ordered Cd0.5Zn0.5S (space group Pmn21) | vdW-DF3-opt1 | heat of formation -0.8 eV atom⁻¹
Mg4Ag15In (space group P4/mmm) | DFT (r2SCAN) | heat of formation -0.1 eV atom⁻¹
Ta7W8Zn (space group P-43m), spin polarization neglected | DFT (r2SCAN) | heat of formation 0.0 eV atom⁻¹
Ca4ZnO5 (space group I4) | DFT (LDA) (remark: doubtful: it includes the strain energy of another functional's geometry) | heat of formation -3.0 eV atom⁻¹
Mg6RhPt (space group I4/mmm) | DFT (r2SCAN) | heat of formation -0.4 eV atom⁻¹
NdHg2 (space group P6/mmm) | DFT (r2SCAN) | heat of formation -0.5 eV atom⁻¹
SrTiO (space group Amm2) | DFT (r2SCAN) | heat of formation -1.8 eV atom⁻¹
RbBaHgAs (space group F-43m) | DFT (LDA) (remark: doubtful: it includes the strain energy of another functional's geometry) | heat of formation -0.6 eV atom⁻¹
K8SnBi4 (space group Fd-3m) | r2SCAN+rVV10 | heat of formation -0.5 eV atom⁻¹
Pt2Pd2SiGe (space group P4/nmm), 2 + 2 superlattice | vdW-DF3-opt2 (remark: doubtful: it includes the strain energy of another functional's geometry) | heat of formation -0.5 eV atom⁻¹
CeOs4P12 (space group Im-3) | HSE06, corrected for spin-orbit coupling | heat of formation -0.8 eV atom⁻¹
PbAs2O6 (space group P-31m) | DFT (r2SCAN) | heat of formation -1.4 eV atom⁻¹